DFT results

S replacing O adjacent to interstitial Li in α-quartz silica (P3_221) was studied in r2SCAN meta-GGA (remark: the host may rearrange around S_O–Li_i(-1); the host may rearrange around Li_i(-1)), where its association energy (positive means attraction) for (S_{O}–Li_{i}) (q = -1) from S_{O} (q = 0) + Li_{i} (q = -1) equals 0.71 eV.